According to r²SCAN+rVV10, WTeSe$_3$I (P$\bar{1}$) has an EFG tensor eigenvalue V$_{zz}$ for W of 7.63 ×10²¹ V/m², a quadrupole asymmetry parameter for tungsten of 0.84, an EFG tensor eigenvalue V$_{zz}$ for Te of 54.8 ×10²¹ V/m², a quadrupole asymmetry parameter for tellurium of 0.22, an EFG tensor eigenvalue V$_{zz}$ for I of -30.6 ×10²¹ V/m² and a quadrupole asymmetry parameter for iodine of 0.41. At the r2SCAN meta-GGA level, ordered In$_{0.2}$Ga$_{0.4}$Al$_{0.4}$ (C2/m) shows an EFG tensor eigenvalue V$_{zz}$ for In of -7.76 ×10²¹ V/m², a quadrupole asymmetry parameter for indium of 0.85, a magnitude of the In quadrupole coupling constant of 145 MHz, a frequency of the uppermost In NQR line of 22.7 MHz, an EFG tensor eigenvalue V$_{zz}$ for Ga of -4.22 ×10²¹ V/m² and a quadrupole asymmetry parameter for gallium of 0.59. According to r²SCAN+rVV10, LiAgHgBr$_4$ (Imma) has an EFG tensor eigenvalue V$_{zz}$ for Li of 0.022 ×10²¹ V/m², a quadrupole asymmetry parameter for lithium of 0.90, a magnitude of the Li quadrupole coupling constant of 0.021 MHz, a frequency of the uppermost Li NQR line of 0.012 MHz, an EFG tensor eigenvalue V$_{zz}$ for Ag of -1.48 ×10²¹ V/m² and a quadrupole asymmetry parameter for silver of 0.91. At the r2SCAN meta-GGA level, CaAgGa6 (P4/mmm) shows an EFG tensor eigenvalue V$_{zz}$ for Ca of 0.22 ×10²¹ V/m², a quadrupole asymmetry parameter for calcium of 0.00, a magnitude of the Ca quadrupole coupling constant of 0.218 MHz, a frequency of the uppermost Ca NQR line of 0.047 MHz, an EFG tensor eigenvalue V$_{zz}$ for Ag of 3.60 ×10²¹ V/m² and a quadrupole asymmetry parameter for silver of 0.00. According to r2SCAN meta-GGA, HfFe6Ga6 (Immm) has an EFG tensor eigenvalue V$_{zz}$ for Hf of -7.97 ×10²¹ V/m², a quadrupole asymmetry parameter for hafnium of 0.38, a magnitude of the Hf quadrupole coupling constant of 650 MHz and a frequency of the uppermost Hf NQR line of 137 MHz. According to r2SCAN meta-GGA, Li$_6$PS$_5$At (Cc) has an EFG tensor eigenvalue V$_{zz}$ for P of 0.25 ×10²¹ V/m², a quadrupole asymmetry parameter for phosphorus of 0.64, an EFG tensor eigenvalue V$_{zz}$ for At of -3.57 ×10²¹ V/m² and a quadrupole asymmetry parameter for astatine of 0.82. At the r²SCAN+U+rVV10 level, MnVCl$_6$ (P1) shows an EFG tensor eigenvalue V$_{zz}$ for Mn of -2.61 ×10²¹ V/m², a quadrupole asymmetry parameter for manganese of 0.08, a magnitude of the Mn quadrupole coupling constant of 20.8 MHz, a frequency of the uppermost Mn NQR line of 6.24 MHz, an EFG tensor eigenvalue V$_{zz}$ for V of -7.84 ×10²¹ V/m² and a quadrupole asymmetry parameter for vanadium of 0.13. At the r²SCAN+rVV10 level, Cs$_3$Pu$_3$SbS$_8$ (R$\bar{3}$m) shows an EFG tensor eigenvalue V$_{zz}$ for Cs of -14.3 ×10²¹ V/m², a quadrupole asymmetry parameter for cesium of 0.47, a magnitude of the Cs quadrupole coupling constant of 1.19 MHz, a frequency of the uppermost Cs NQR line of 0.249 MHz, an EFG tensor eigenvalue V$_{zz}$ for Sb of -3.43 ×10²¹ V/m² and a quadrupole asymmetry parameter for antimony of 0.00.